Co2CeB2C [I4/mmm, no. 139] | r²SCAN | unit cell volume (Z = 2) 130.1 Å³